{"compound": "ZrTaCo2", "space_group": "Amm2", "method": "r2SCAN", "volume of the unit cell [Å³]": 120.8, "number of atoms in the cell": 8, "volume per atom [Å³]": 15.10}
{"compound": "Ni5Pt", "space_group": "Cmmm, #65", "method": "PBEsol", "volume of the unit cell (Z = 2) [Å³]": 135.0}
{"compound": "VRbN2", "space_group": "Fd-3m, #227", "method": "r2SCAN", "volume of the unit cell [Å³]": 562.1, "number of formula units Z": 8}
{"compound": "Pb2HFBr2", "space_group": "P-4m2", "method": "PBEsol", "remark": "doubtful: it relaxed to a cell whose proportions differ from the given one's by over 8%", "volume of the unit cell (Z = 1) [Å³]": 127.4, "volume per atom [Å³]": 21.23}